Q: What does r2SCAN meta-GGA give for Ce4OS4Cl2 [Cmc21]?
A: The quadrupole coupling size (Cl) is 4.74 MHz and the highest NQR line (Cl) is 2.40 MHz.

Task: estimate the r2SCAN meta-GGA result for PdGa4 [P-421c].
Answer: quadrupole coupling size (Ga) 22.4 MHz and highest NQR line (Ga) 12.1 MHz

Q: What does r2SCAN meta-GGA give for TiCrPd14 [P4/mmm]?
A: The quadrupole coupling size (Cr) is 5.08 MHz and the highest NQR line (Cr) is 2.54 MHz.

Task: estimate the r2SCAN meta-GGA result for Sc2GeAs [R-3m].
Answer: quadrupole coupling size (Ge) 62.9 MHz, highest NQR line (Ge) 10.5 MHz, field gradient Vzz (As) -0.13 ×10²¹ V/m², field gradient's asymmetry (As) 0.00, quadrupole coupling size (As) 0.974 MHz and highest NQR line (As) 0.487 MHz

Q: What does r2SCAN meta-GGA give for Sc2NiPt2 [Immm]?
A: The quadrupole coupling size (Ni) is 18.3 MHz and the highest NQR line (Ni) is 9.19 MHz.

Q: What does r2SCAN meta-GGA give for BaAu2Zn3 [P6/mmm]?
A: The quadrupole coupling size (Zn) is 16.6 MHz and the highest NQR line (Zn) is 4.71 MHz.

Task: estimate the r2SCAN meta-GGA result for SrMgSi [Pnma].
Answer: quadrupole coupling size (Mg) 3.41 MHz, highest NQR line (Mg) 1.02 MHz, field gradient Vzz (Si) 2.10 ×10²¹ V/m² and field gradient's asymmetry (Si) 0.40

Q: What does r2SCAN+rVV10 give for TaSbSe4 [C2/m]?
A: The quadrupole coupling size (Sb) is 71.7 MHz and the highest NQR line (Sb) is 21.4 MHz.

Task: estimate the r2SCAN meta-GGA result for HfTi2NiRh2Al3 [Amm2].
Answer: quadrupole coupling size (Ti) 13.6 MHz, highest NQR line (Ti) 2.90 MHz, field gradient Vzz (Ni) 3.23 ×10²¹ V/m², field gradient's asymmetry (Ni) 0.07, quadrupole coupling size (Ni) 12.6 MHz and highest NQR line (Ni) 6.33 MHz

Task: estimate the r2SCAN meta-GGA result for Zr2MnOs3 [R-3m].
Answer: quadrupole coupling size (Mn) 37.8 MHz and highest NQR line (Mn) 11.3 MHz

Task: estimate the r2SCAN+rVV10 result for Cs2ReI6 [Fm-3m].
Answer: quadrupole coupling size (I) 813 MHz and highest NQR line (I) 244 MHz

Task: estimate the r2SCAN+U result for NiTiWO6 [P-31c].
Answer: quadrupole coupling size (Ti) 8.61 MHz, highest NQR line (Ti) 1.85 MHz, field gradient Vzz (W) 12.3 ×10²¹ V/m², field gradient's asymmetry (W) 0.00, field gradient Vzz (O) 3.43 ×10²¹ V/m² and field gradient's asymmetry (O) 0.67

Q: What does r2SCAN meta-GGA give for HfNbMn4 [P-3m1]?
A: The quadrupole coupling size (Nb) is 23.3 MHz and the highest NQR line (Nb) is 3.87 MHz.

Task: estimate the r2SCAN meta-GGA result for NaZnAlF6 [P-31c].
Answer: quadrupole coupling size (Zn) 7.94 MHz, highest NQR line (Zn) 2.38 MHz, field gradient Vzz (Al) 0.29 ×10²¹ V/m², field gradient's asymmetry (Al) 0.00, quadrupole coupling size (Al) 1.02 MHz and highest NQR line (Al) 0.305 MHz

Task: estimate the r2SCAN meta-GGA result for Hf2MoGa [P4/mmm].
Answer: quadrupole coupling size (Mo) 5.44 MHz, highest NQR line (Mo) 1.63 MHz, field gradient Vzz (Ga) -2.74 ×10²¹ V/m², field gradient's asymmetry (Ga) 0.00, quadrupole coupling size (Ga) 11.3 MHz and highest NQR line (Ga) 5.67 MHz

Task: estimate the r2SCAN meta-GGA result for BaCoN3 [C2/m].
Answer: quadrupole coupling size (Co) 90.9 MHz and highest NQR line (Co) 19.1 MHz